Calculated properties

non-crystalline Hf70Cu30 was studied in r2SCAN meta-GGA (remark: a learned potential made the glass; not converged), where its Seebeck coefficient at 300 K equals 3.3 μV/K.
non-crystalline Zr69W19B7P5 was studied in r2SCAN meta-GGA (remark: a learned potential made the glass; not converged), where its Seebeck coefficient at 300 K equals 2.8 μV/K.
non-crystalline Ni55Hf25Zr20 was studied in r2SCAN meta-GGA (remark: a learned potential made the glass; not converged), where its Seebeck coefficient at 300 K equals 2.4 μV/K.
amorphous Ni50Y50 was studied in r2SCAN meta-GGA (remark: a learned potential made the glass; not converged), where its Seebeck coefficient at 300 K equals -1.4 μV/K.
Within r2SCAN meta-GGA, non-crystalline Ni63B37 (remark: a learned potential made the glass; not converged) is found to have a Seebeck coefficient at 300 K of 2.8 μV/K.
non-crystalline Ni67Zr33 was studied in r2SCAN meta-GGA (remark: a learned potential made the glass; some cells are partly ordered; not converged), where its Seebeck coefficient at 300 K equals 0.1 μV/K.